Simulation summary

Within HSE06, As on N's site next to Mg on Ga's site in wurtzite GaN (P63mc) (remark: As_N–Mg_Ga can rearrange into a lower defect) is found to have a binding energy (positive if they attract) (As_N(+1) + Mg_Ga(-1) → As_N–Mg_Ga(0)) of 0.73 eV and a binding energy (positive if they attract) (As_N(0) + Mg_Ga(-1) → As_N–Mg_Ga(-1)) of -0.17 eV.